Calculated properties

Task: estimate the r2SCAN+rVV10 with HSE06 band edges result for the ML zirconium disulfide/tantalum diselenide interface (remark: this method failed a lab check: a barrier's change between two contacts, against spectra).
Answer: Φ_Bn 0.544 eV and Φ_Bp 1.44 eV

Task: estimate the MS2 result for Heusler Ru2MnSi.
Answer: site-resolved spin magnetic moment of Mn 2.97 μB

Q: What does r²SCAN give for tetragonal Ca-Ni-Ga-Sn compound Ca2Ni4GaSn3 (No. 115)?
A: The reflectance (λ = 450 nm) is 42 %, the reflectance (λ = 550 nm) is 56 %, the reflectance (λ = 633 nm) is 64 % and the reflectance (λ = 650 nm) is 65 %.

Task: estimate the r²SCAN result for hexagonal Mg-Rh compound Mg5Rh2 (No. 194).
Answer: interband imaginary permittivity ε″ at 0.5 eV 92, interband imaginary permittivity ε″ at 0.75 eV 56, interband imaginary permittivity ε″ at 1 eV 48, interband imaginary permittivity ε″ at 1.25 eV 27, interband imaginary permittivity ε″ at 1.5 eV 18 and interband imaginary permittivity ε″ at 2 eV 16